Crystal & Symmetry & Functional & Result \\
\hline
HfFe$_{4}$Ge$_{2}$ & P4$_{2}$/mnm, no. 136 & DFT-PBEsol & cell volume V 179.4 Å³; number of atoms in the cell 14 \\
bazirite (barium zirconium silicate) & - & DFT-r2SCAN & cell volume V (Z = 2) 401.0 Å³ \\
hexagonal Na3P & P63/mmc & PET-OMat-S (machine-learned potential) & cell volume V 189.1 Å³; number of atoms in the cell 8 \\
Na$_{2}$ZrSiO$_{5}$ & P2$_{1}$/c, no. 14 & DFT-r2SCAN & cell volume V (72 atoms) 903.6 Å³ \\